Simulation summary

CaTiN2 (space group R-3m); r²SCAN; electric field gradient V_zz at Ca -3.60 ×10²¹ V/m²; Ca-site field-gradient asymmetry parameter 0.00; absolute value of the nuclear quadrupole coupling constant of calcium 3.55 MHz; highest nuclear quadrupole resonance frequency of calcium 0.760 MHz; electric field gradient V_zz at Ti 0.57 ×10²¹ V/m²; Ti-site field-gradient asymmetry parameter 0.00
monoclinic CdAg2GeTe2Se2 (space group No. 5), n-type conduction; HSE06 + SOC; absolute Seebeck coefficient S(T = 300 K) at doping level N = 1e+18 cm⁻³ -208 μV K⁻¹; absolute Seebeck coefficient S(T = 300 K) at doping level N = 1e+19 cm⁻³ -69 μV K⁻¹; absolute Seebeck coefficient S(T = 300 K) at doping level N = 1e+20 cm⁻³ -43 μV K⁻¹
In5Sn6 (space group C2/m); PBEsol; a-axis lattice constant 6.420 Å; cell parameter along the b axis 11.79 Å; c 8.278 Å; ρ_calc 7.207 g/cm3; average nearest-neighbour interatomic distance 3.084 Å; angle between the a and c axes of the conventional cell 108.9 degrees
orthorhombic Ni4PtCo2 (space group No. 44); r²SCAN; formation energy from the elements 0.0 eV atom⁻¹
YOCl (space group R-3m); r²SCAN+rVV10; conduction-band effective mass 1.30 mₑ
ScPt5In2 (space group I4/mmm), -0.75% biaxial strain in the (001) plane; r²SCAN; atomic volume 17 Å^3/atom
triclinic GaAuI2Br2 (space group No. 1); r²SCAN+rVV10 shifted to the HSE06 gap; photon energy at which the direct absorption coefficient reaches 1 μm⁻¹ 3.64 eV; calculated optical absorption onset relative to E_g 0.33 eV; photon energy at which the direct absorption coefficient reaches 10 μm⁻¹ 3.92 eV; direct-transition absorption coefficient α(589 nm) 0.00 per μm; limiting efficiency of a 0.5-micrometre-thick solar cell based on the direct absorption spectrum 0.8 %
ScPtAlSi (space group C2/m); r²SCAN (remark: metallic, and in good metals electrons carry most of the heat); ratio of bulk modulus to shear modulus 1.94; compressional wave velocity 5.69 km s⁻¹; transverse elastic wave velocity v_t 3.15 km s⁻¹; mean sound velocity v_m 3.50 km s⁻¹; characteristic Debye temperature Θ 411 K; κ_min 1.0 W/(m K)
Bi4GeO7Te (space group Pmc21); r²SCAN; formation energy from the elements -1.3 eV atom⁻¹
monoclinic IrGe2 (space group No. 12); r²SCAN; number of electrons in occupied 5d states per Ir atom 8.0; E_F-referenced center of mass of the occupied Ir 5d partial DOS -3.51 eV; number of electrons in occupied 4s states per Ge atom 1.4; E_F-referenced center of mass of the occupied Ge 4s partial DOS -8.92 eV; number of electrons in occupied 4p states per Ge atom 2.6; E_F-referenced center of mass of the occupied Ge 4p partial DOS -4.35 eV
triclinic C17H16N2O4S (space group No. 2); r²SCAN+rVV10; [1−10]-direction electron mass 1.5 mₑ; electron effective mass along an axis tilted 13 degrees from [111] 33 mₑ; electron effective mass along an axis tilted 11 degrees from [11−1] 50 mₑ
Pd2GaAs (space group P21/c); r²SCAN; unscreened plasma frequency 3.79 eV; Fermi velocity v_F (rms) 5.91 ×10⁵ m/s; bulk resistivity × electron mean free path 21.1 ×10⁻¹⁶ Ω m²; smallest intraband plasma frequency 3.33 eV; largest principal plasma frequency 4.09 eV; resistivity × MFP along the best axis 18.3 ×10⁻¹⁶ Ω m²
wurtzite-kesterite ZnCu2SiS4; r²SCAN (remark: without LO-TO splitting); top zone-centre optical mode 511 cm^-1
rhombohedral SrFeSnP3O12 (space group No. 148); r²SCAN+U; E(VB) − E(VB−1) in the spin channel of the valence-band maximum 0.00 eV
triclinic CoNb3P6O24 (space group No. 1); r²SCAN+U shifted to the HSE06 gap; refractive index n (λ → ∞) 1.80; ion-clamped dielectric constant 3.24; index of refraction at 589 nm 1.85; long-wavelength refractive-index anisotropy 0.034; Δn(589 nm) 0.044; Abbe no. 19
monoclinic SbAsP2 (space group No. 8); r²SCAN+rVV10; vibrational contribution to the free energy at 50 K 37 meV/atom; vibrational contribution to the free energy at 100 K 33 meV/atom; vibrational contribution to the free energy at 200 K 14 meV/atom; vibrational contribution to the free energy at 298 K -15 meV/atom; vibrational contribution to the free energy at 600 K -144 meV/atom; vibrational contribution to the free energy at 1000 K -375 meV/atom
hexagonal Cr5Sc12C15 (space group No. 189); r²SCAN; saturation magnetic polarisation J_s 0.046 T; degree of spin polarisation at the Fermi energy -16 %
orthorhombic ZnPb2O3 (space group No. 36); HSE06; atomic volume 19 Å^3/atom
ScNi2(110) grown on AlTaO4(010); r²SCAN+rVV10 (remark: this method failed a lab check: work of separation); work of interfacial separation 1.75 J m-2
orthorhombic ordered ZnTe0.8S0.2 (space group No. 44), n-type conduction; HSE06 + SOC; absolute Seebeck coefficient S(T = 600 K) at doping level N = 1e+18 cm⁻³ -346 μV K⁻¹; absolute Seebeck coefficient S(T = 600 K) at doping level N = 1e+19 cm⁻³ -165 μV K⁻¹; absolute Seebeck coefficient S(T = 600 K) at doping level N = 1e+20 cm⁻³ -64 μV K⁻¹
monoclinic BiScSr2O6(010) surface (space group No. 14), 5.8 Å film; r²SCAN; surface electron affinity χ 3.5 eV
monoclinic BiLa6Te5 (space group No. 12); r²SCAN+rVV10; DOS at the Fermi level (SOC included) 0.62 per eV per atom
tetragonal AlMo2V5 (space group No. 139); r²SCAN; V 3d partial density of states at the Fermi level per eV per V atom 0.76; Mo 4d partial density of states at the Fermi level per eV per Mo atom 0.41; Al 3p partial density of states at the Fermi level per eV per Al atom 0.047
tetragonal Al2Au5 (space group No. 139), at 2.5 GPa; LDA (remark: doubtful: it relaxed to a cell whose proportions differ from the given one's by over 8%); calculated energy band gap 0.0 eV; vs lab value: Al2Au5 (orthorhombic) at ambient pressure: band gap = 0 eV (metallic, no gap)